First-principles data

Task: estimate the r²SCAN+rVV10 result for aluminum titanium sulfide (AlTiS3) [P2/c].
Answer: cell volume V (20 atoms) 392.2 Å³

Q: What does DFT-r2SCAN give for Ti2CoCu intermetallic [P4/mmm]?
A: The cell volume V is 55.60 Å³ and the number of formula units Z is 1.

Task: estimate the DFT-PBEsol result for Nb2WMo intermetallic [P4/mmm].
Answer: cell volume V 65.53 Å³, number of formula units Z 1 and volume per atom 16.38 Å³

Task: estimate the MACE-MPA-0 (machine-learned potential) result for Hf5Hg intermetallic [P4/mmm].
Answer: cell volume V 131.9 Å³, number of atoms in the cell 6 and volume per atom 21.98 Å³

Q: What does DFT (LDA) give for TlI [Cmcm]?
A: The cell volume V (8 atoms) is 284.7 Å³.

Q: What does r²SCAN+rVV10 give for Li31ZnO(CN2)15(OH) [Cm]?
A: The cell volume V is 1840 Å³ and the number of formula units Z is 2.

Task: estimate the DFT-PBEsol result for ScCu2InO4 [P-3m1].
Answer: cell volume V (8 atoms) 105.1 Å³ and volume per atom 13.13 Å³

Task: estimate the DFT-PBEsol result for YGe2 [P6/mmm].
Answer: cell volume V (Z = 1) 62.76 Å³

Q: What does DFT-r2SCAN give for Fe3Co intermetallic [P63/mmc]?
A: The cell volume V is 93.92 Å³, the number of formula units Z is 2 and the volume per atom is 11.74 Å³.

Task: estimate the DFT (LDA) result for NiAs-type VS.
Answer: cell volume V 50.03 Å³ and number of formula units Z 2

Q: What does DFT-r2SCAN give for Ir2NiAg2 intermetallic [R-3m]?
A: The cell volume V (hexagonal axes) is 219.5 Å³ and the number of formula units Z is 3.

Task: estimate the rev-vdW-DF2 result for β-As2Te3.
Answer: cell volume V (hexagonal axes) 422.1 Å³ and number of atoms in the cell 15